{"formula": "CoAu2SnIn", "sg": "P3m1", "xc": "MACE-MPA-0 (machine-learned potential)", "unit cell volume (Z = 1) [Å³]": 99.58, "volume per atom [Å³]": 19.92}
{"formula": "Ag4VO4", "sg": "I-4", "xc": "GGA-PBE", "unit cell volume (Z = 2) [Å³]": 279.2}
{"formula": "SnCu₄Sc", "sg": "#216", "xc": "HSE", "unit cell volume [Å³]": 359.0, "number of atoms in the cell": 24}
{"formula": "Hg₂Zn₂SeTe₃", "sg": "#156", "xc": "r²SCAN", "unit cell volume [Å³]": 244.3, "number of formula units Z": 1}
{"formula": "SnZrO₄", "sg": "#13", "xc": "r²SCAN", "unit cell volume [Å³]": 146.5, "number of formula units Z": 2}
{"formula": "Zn₃Cd₃Te₃SSe₂", "sg": "#8", "xc": "GGA-PBEsol", "unit cell volume [Å³]": 652.6, "number of formula units Z": 2}
{"formula": "C15 W₂Zr", "xc": "GGA-PBEsol", "unit cell volume (Z = 8) [Å³]": 436.1}
{"formula": "cubic gallium(III) nitride", "xc": "rVV10", "unit cell volume [Å³]": 95.95, "number of formula units Z": 4}
{"formula": "Pb₃STe₂", "sg": "#164", "xc": "r²SCAN+rVV10", "unit cell volume (Z = 1) [Å³]": 187.8}
{"formula": "gamma′-gallium(II) selenide", "sg": "#166", "xc": "rVV10", "remark": "doubtful: it relaxed to a cell whose proportions differ from the given one's by over 8%", "unit cell volume (hexagonal axes) [Å³]": 309.2, "number of atoms in the cell": 12}
{"formula": "NbTaS₅", "sg": "#107", "xc": "PET-OMAD-S (machine-learned potential)", "unit cell volume [Å³]": 469.0, "number of atoms in the cell": 14}
{"formula": "Ta4V4Al3Sn", "sg": "P2/m", "xc": "r²SCAN+D3(BJ)", "unit cell volume [Å³]": 187.5, "number of atoms in the cell": 12, "volume per atom [Å³]": 15.63}
{"formula": "TlBiS₂ (thallium bismuth sulfide)", "sg": "#166", "xc": "optB86b-vdW", "unit cell volume (hexagonal axes, 12 atoms) [Å³]": 323.2}
{"formula": "CuPd₆Co", "sg": "#123", "xc": "r²SCAN", "unit cell volume [Å³]": 113.6, "number of formula units Z": 1}
{"formula": "Pb₃GeSe₄", "sg": "#123", "xc": "GGA-PBEsol", "unit cell volume (Z = 1) [Å³]": 213.6, "volume per atom [Å³]": 26.70}
{"formula": "AgIrLa₂", "sg": "#62", "xc": "r²SCAN", "unit cell volume [Å³]": 433.9, "number of atoms in the cell": 16}
{"formula": "ZrS₂ (zirconium(IV) sulfide)", "sg": "#225", "xc": "GGA-PBEsol", "unit cell volume (12 atoms) [Å³]": 237.2}
{"formula": "TaCoBa₂O₆", "sg": "#139", "xc": "r²SCAN", "unit cell volume [Å³]": 266.8, "number of atoms in the cell": 20}
{"formula": "Fe2NiSi", "sg": "Imm2", "xc": "PET-OMat-S (machine-learned potential)", "unit cell volume (Z = 2) [Å³]": 89.49}
{"formula": "HgIn2Se4", "sg": "I-4", "xc": "r²SCAN+rVV10", "unit cell volume [Å³]": 399.7, "number of atoms in the cell": 14}
{"formula": "SrCaNF", "sg": "#160", "xc": "r²SCAN", "unit cell volume (hexagonal axes, Z = 3) [Å³]": 212.1}
{"formula": "Hf3Ta3Zr2V", "sg": "R3", "xc": "r²SCAN", "unit cell volume (hexagonal axes, 27 atoms) [Å³]": 537.2}
{"formula": "RuIn3", "sg": "P42/mnm", "xc": "r²SCAN+rVV10", "unit cell volume [Å³]": 355.0, "number of atoms in the cell": 16}
{"formula": "AlSrGeH", "sg": "#156", "xc": "r²SCAN", "unit cell volume (4 atoms) [Å³]": 77.68}